{"formula": "Y2Ni2Zn", "sg": "Immm", "xc": "PET-OMat-S (machine-learned potential)", "unit cell volume (Z = 2) [Å³]": 185.3, "volume per atom [Å³]": 18.53}
{"formula": "monoclinic GaAg5Te6", "sg": "C2/m", "xc": "r2SCAN+rVV10", "unit cell volume (24 atoms) [Å³]": 587.5, "volume per atom [Å³]": 24.48}
{"formula": "tetragonal ZrHf2C3", "sg": "I4/mmm", "xc": "optB88-vdW", "unit cell volume [Å³]": 153.0, "number of atoms in the cell": 12}
{"formula": "tetragonal PbSbNO2", "sg": "P4/mmm", "xc": "CHGNet 0.3.0 (machine-learned potential)", "unit cell volume [Å³]": 69.05, "number of formula units Z": 1, "volume per atom [Å³]": 13.81}